{"formula": "Ni2SiO4 spinel", "case": "600 K", "xc": "r2SCAN+U", "median free path ℓ of the phonons that carry heat [nm]": 48, "median group velocity v_g of the heat carriers [km s⁻¹]": 4.2, "median lifetime of heat-carrying phonons [ps]": 10}
{"formula": "KYO2", "sg": "R-3m", "case": "600 K", "xc": "r²SCAN", "median free path ℓ of the phonons that carry heat [nm]": 7.8, "median group velocity v_g of the heat carriers [km s⁻¹]": 3.3, "median lifetime of heat-carrying phonons [ps]": 2.6}
{"formula": "YNbN2", "sg": "P6_3/mmc", "case": "300 K", "xc": "r²SCAN", "median free path ℓ of the phonons that carry heat [nm]": 160, "median group velocity v_g of the heat carriers [km s⁻¹]": 3.5, "median lifetime of heat-carrying phonons [ps]": 44}
{"formula": "CuRuF6", "sg": "P-1", "case": "300 K", "xc": "r²SCAN", "median free path ℓ of the phonons that carry heat [nm]": 19, "median group velocity v_g of the heat carriers [km s⁻¹]": 2.7, "median lifetime of heat-carrying phonons [ps]": 6.5}
{"formula": "BaPdSe2", "sg": "Cmcm", "case": "300 K", "xc": "r2SCAN+rVV10", "median free path ℓ of the phonons that carry heat [nm]": 7.6, "median group velocity v_g of the heat carriers [km s⁻¹]": 1.5, "median lifetime of heat-carrying phonons [ps]": 5.2}
{"formula": "AlTaO4", "sg": "C2/m", "case": "300 K", "xc": "r²SCAN", "median free path ℓ of the phonons that carry heat [nm]": 100, "median group velocity v_g of the heat carriers [km s⁻¹]": 3.3, "median lifetime of heat-carrying phonons [ps]": 25}
{"formula": "TbWB4", "sg": "Pbam", "case": "300 K", "xc": "r²SCAN", "median free path ℓ of the phonons that carry heat [nm]": 240, "median group velocity v_g of the heat carriers [km s⁻¹]": 3.8, "median lifetime of heat-carrying phonons [ps]": 65}
{"formula": "Sr2FeAl3O8", "sg": "P21", "case": "at 600 K", "xc": "r2SCAN+U", "median free path ℓ of the phonons that carry heat [nm]": 13, "median group velocity v_g of the heat carriers [km s⁻¹]": 2.9, "median lifetime of heat-carrying phonons [ps]": 4.0}
{"formula": "MgZn2(AsO4)2", "sg": "P2_1/c", "case": "300 K", "xc": "r²SCAN", "median free path ℓ of the phonons that carry heat [nm]": 15, "median group velocity v_g of the heat carriers [km s⁻¹]": 2.4, "median lifetime of heat-carrying phonons [ps]": 5.3}
{"formula": "KEuMo2O8", "sg": "P-1", "case": "600 K", "xc": "r²SCAN", "median free path ℓ of the phonons that carry heat [nm]": 3.6, "median group velocity v_g of the heat carriers [km s⁻¹]": 2.0, "median lifetime of heat-carrying phonons [ps]": 1.6}
{"formula": "NiPt2Se6", "sg": "C2/m", "case": "at 600 K", "xc": "r2SCAN+rVV10", "median free path ℓ of the phonons that carry heat [nm]": 57, "median group velocity v_g of the heat carriers [km s⁻¹]": 2.4, "median lifetime of heat-carrying phonons [ps]": 20}
{"formula": "NiVO3", "sg": "P-1", "case": "300 K", "xc": "r2SCAN+U", "median free path ℓ of the phonons that carry heat [nm]": 50, "median group velocity v_g of the heat carriers [km s⁻¹]": 3.9, "median lifetime of heat-carrying phonons [ps]": 11}
{"formula": "SbBO4", "sg": "I4_1/amd", "case": "300 K", "xc": "r²SCAN", "median free path ℓ of the phonons that carry heat [nm]": 73, "median group velocity v_g of the heat carriers [km s⁻¹]": 4.3, "median lifetime of heat-carrying phonons [ps]": 17}
{"formula": "SrAgP", "sg": "P6_3/mmc", "case": "300 K", "xc": "r²SCAN", "median free path ℓ of the phonons that carry heat [nm]": 14, "median group velocity v_g of the heat carriers [km s⁻¹]": 1.8, "median lifetime of heat-carrying phonons [ps]": 9.1}
{"formula": "Cu2HgSiTe3S", "sg": "Cm", "case": "at 300 K", "xc": "r2SCAN+rVV10", "median free path ℓ of the phonons that carry heat [nm]": 22, "median group velocity v_g of the heat carriers [km s⁻¹]": 1.6, "median lifetime of heat-carrying phonons [ps]": 14}
{"formula": "Li2PdP2O7", "sg": "Imma", "case": "600 K", "xc": "r²SCAN", "median free path ℓ of the phonons that carry heat [nm]": 14, "median group velocity v_g of the heat carriers [km s⁻¹]": 2.4, "median lifetime of heat-carrying phonons [ps]": 4.5}
{"formula": "MnSn2O6", "sg": "P4_2/mnm", "case": "300 K", "xc": "r2SCAN+U", "median free path ℓ of the phonons that carry heat [nm]": 110, "median group velocity v_g of the heat carriers [km s⁻¹]": 3.8, "median lifetime of heat-carrying phonons [ps]": 24}
{"formula": "In2SnTeO8", "sg": "Cmmm", "case": "at 300 K", "xc": "r²SCAN", "median free path ℓ of the phonons that carry heat [nm]": 62, "median group velocity v_g of the heat carriers [km s⁻¹]": 3.5, "median lifetime of heat-carrying phonons [ps]": 16}
{"formula": "Pr2SiO4(CN2)", "sg": "P-1", "case": "300 K", "xc": "r²SCAN", "median free path ℓ of the phonons that carry heat [nm]": 16, "median group velocity v_g of the heat carriers [km s⁻¹]": 2.8, "median lifetime of heat-carrying phonons [ps]": 5.3}
{"formula": "ZnPtF6", "sg": "R-3", "case": "at 600 K", "xc": "r²SCAN", "median free path ℓ of the phonons that carry heat [nm]": 10, "median group velocity v_g of the heat carriers [km s⁻¹]": 2.5, "median lifetime of heat-carrying phonons [ps]": 4.0}
{"formula": "MgSbAsO6", "sg": "P-31c", "case": "at 300 K", "xc": "r²SCAN", "median free path ℓ of the phonons that carry heat [nm]": 47, "median group velocity v_g of the heat carriers [km s⁻¹]": 3.7, "median lifetime of heat-carrying phonons [ps]": 12}
{"formula": "alpha-Ti3SiC2", "case": "600 K", "xc": "r²SCAN", "median free path ℓ of the phonons that carry heat [nm]": 24, "median group velocity v_g of the heat carriers [km s⁻¹]": 4.8, "median lifetime of heat-carrying phonons [ps]": 5.4}
{"formula": "Bi2NiZrO6", "sg": "P2_1/c", "case": "300 K", "xc": "r2SCAN+U", "median free path ℓ of the phonons that carry heat [nm]": 2.6, "median group velocity v_g of the heat carriers [km s⁻¹]": 1.9, "median lifetime of heat-carrying phonons [ps]": 2.3}
{"formula": "FeAl2TeO8", "sg": "Cmmm", "case": "600 K", "xc": "r2SCAN+U", "median free path ℓ of the phonons that carry heat [nm]": 26, "median group velocity v_g of the heat carriers [km s⁻¹]": 4.5, "median lifetime of heat-carrying phonons [ps]": 5.3}
{"formula": "Ba2ZnSnS5", "sg": "Cmc21", "case": "at 300 K", "xc": "r2SCAN+rVV10", "median free path ℓ of the phonons that carry heat [nm]": 32, "median group velocity v_g of the heat carriers [km s⁻¹]": 2.0, "median lifetime of heat-carrying phonons [ps]": 12}
{"formula": "ReGaSi", "sg": "P4/nmm", "case": "600 K", "xc": "r²SCAN", "median free path ℓ of the phonons that carry heat [nm]": 14, "median group velocity v_g of the heat carriers [km s⁻¹]": 2.8, "median lifetime of heat-carrying phonons [ps]": 5.0}
{"formula": "LiP", "sg": "P2_1/c", "case": "300 K", "xc": "r²SCAN", "median free path ℓ of the phonons that carry heat [nm]": 12, "median group velocity v_g of the heat carriers [km s⁻¹]": 3.4, "median lifetime of heat-carrying phonons [ps]": 3.1}
{"formula": "InAlO3", "sg": "Pnma", "case": "600 K", "xc": "r²SCAN", "median free path ℓ of the phonons that carry heat [nm]": 20, "median group velocity v_g of the heat carriers [km s⁻¹]": 3.6, "median lifetime of heat-carrying phonons [ps]": 4.1}
{"formula": "Cu2MgO4", "sg": "I41/a", "case": "at 300 K", "xc": "r²SCAN", "median free path ℓ of the phonons that carry heat [nm]": 26, "median group velocity v_g of the heat carriers [km s⁻¹]": 3.5, "median lifetime of heat-carrying phonons [ps]": 5.9}
{"formula": "Zr2O(AsO4)2", "sg": "C2/m", "case": "600 K", "xc": "r²SCAN", "median free path ℓ of the phonons that carry heat [nm]": 3.8, "median group velocity v_g of the heat carriers [km s⁻¹]": 2.7, "median lifetime of heat-carrying phonons [ps]": 1.2}
{"formula": "rutile IrO2", "case": "300 K", "xc": "r²SCAN", "median free path ℓ of the phonons that carry heat [nm]": 210, "median group velocity v_g of the heat carriers [km s⁻¹]": 3.5, "median lifetime of heat-carrying phonons [ps]": 51}
{"formula": "CaLu2O4", "sg": "Cmcm", "case": "300 K", "xc": "r²SCAN", "median free path ℓ of the phonons that carry heat [nm]": 23, "median group velocity v_g of the heat carriers [km s⁻¹]": 2.7, "median lifetime of heat-carrying phonons [ps]": 8.5}